Calculated properties

Cs2PbBrI5 (space group I4mm) by PBEsol -> conventional cell volume (Z = 2) 761.6 Å³, volume per atom 42.31 Å³
O3-NaScO$_{2}$ by PBE -> unit cell volume (hexagonal axes) 144.1 Å³, number of formula units Z 3
Ba$_{2}$Ni$_{3}$PtP$_{8}$ (space group P$\bar{4}$m2) by r2SCAN -> volume of the conventional unit cell 252.7 Å³, number of formula units Z 1
Al3B2 (space group P2/m) by r2SCAN -> unit-cell volume 962.4 Å³, number of formula units Z 16, volume per atom 12.03 Å³
Fr$_{2}$CuAgTiSe$_{4}$ (space group C222) by HSE06 -> volume of the conventional unit cell (18 atoms) 556.3 Å³, volume per atom 30.91 Å³
Sr$_{2}$MgCd$_{3}$In$_{2}$Sn$_{2}$ (space group C2) by PET-OMAD-S (machine-learned potential) -> volume of the unit cell 536.0 Å³, number of formula units Z 2
Cu$_{3}$Bi$_{2}$PS$_{6}$ (space group P$\bar{3}$m1) by PBEsol -> unit cell volume 213.4 Å³, number of atoms in the cell 12
Hf$_{5}$Rh (space group C2/m) by r2SCAN -> unit-cell volume 244.9 Å³, number of atoms in the cell 12